Within r2SCAN meta-GGA, Ga$_2$ZnCuLa [No. 119] is found to have an a-axis lattice constant of 4.287 Å, a lattice parameter c of 10.30 Å, a density ρ of 7.146 g cm⁻³ and a mean nearest-neighbor separation of 2.666 Å.
Within HSE06 hybrid DFT, Ba2TeO5 [C2] is found to have an electronic dielectric constant of 2.86, a refractive index of 1.69, a birefringence δ of 0.067, a R (below E$_g$) of 0.066 and an electronic polarizability α$_e$ of 14.9 Å³ per formula unit.